DFT results

- Y5ZrZn4 (P4/mmm): r2SCAN energy above the ground-state hull 40 meV atom⁻¹, cohesive energy of the solid 3.49 eV per atom, N(EF) 0.91 per eV per atom, γ_bare 21.4 mJ/(mol K²), ρ_calc 5.57 g/cm3
- tetragonal Zn₂Rh₂La (I4/mmm): r2SCAN energy above the ground-state hull 76 meV atom⁻¹, cohesive energy of the solid 4.14 eV per atom, N(EF) 0.35 per eV per atom, γ_bare 4.10 mJ/(mol K²), ρ_calc 8.57 g/cm3
- hexagonal Zn₃Cu₂NiSc₃ (P-62m): r2SCAN energy above the ground-state hull 26 meV atom⁻¹, cohesive energy of the solid 3.57 eV per atom, N(EF) 0.76 per eV per atom, γ_bare 16.02 mJ/(mol K²), ρ_calc 6.01 g/cm3
- Sc6SiP2Se3 (C2/m): r2SCAN energy above the ground-state hull 18 meV atom⁻¹, cohesive energy of the solid 5.28 eV per atom, N(EF) 0.33 per eV per atom, γ_bare 9.5 mJ/(mol K²), ρ_calc 4.14 g/cm3
- Sr2Cr2O5N (P4/mmm): r2SCAN+U energy above the ground-state hull 252 meV atom⁻¹, N(EF) 0.30 per eV per atom, γ_bare 7.0 mJ/(mol K²), ρ_calc 5.53 g/cm3
- monoclinic MnSc₅ (C2/m): r2SCAN energy above the ground-state hull 58 meV atom⁻¹, cohesive energy of the solid 3.87 eV per atom, N(EF) 0.82 per eV per atom, γ_bare 11.64 mJ/(mol K²), ρ_calc 3.35 g/cm3
- tetragonal Ni₃Hf₂ (I4/mmm): r2SCAN energy above the ground-state hull 76 meV atom⁻¹, cohesive energy of the solid 5.76 eV per atom, N(EF) 0.47 per eV per atom, γ_bare 5.55 mJ/(mol K²), ρ_calc 12.07 g/cm3, ΔEf with SOC -0.433 eV per atom
- cubic Pd₃Ba₄ (I-43d): r2SCAN energy above the ground-state hull 19 meV atom⁻¹, cohesive energy of the solid 3.43 eV per atom, N(EF) 0.41 per eV per atom, γ_bare 6.79 mJ/(mol K²), ρ_calc 6.10 g/cm3